DFT results

Task: estimate the r²SCAN result for ScFeC₂ (P4/nmm).
Answer: unit cell volume 82.96 Å³, number of atoms in the cell 8 and volume per atom 10.37 Å³

Task: estimate the HSE result for Sb2Te3 (Fdd2).
Answer: unit cell volume (40 atoms) 1413 Å³